With DFT (PBEsol), we obtain for MgMnRh<sub>2</sub> [Fm-3m] (remark: not the ground state) a magnetic moment per atom of 0.88 μB/atom.

With r2SCAN meta-GGA, we obtain for Mg4PdBi [C2/c] a V/N of 22.9 Å3/atom.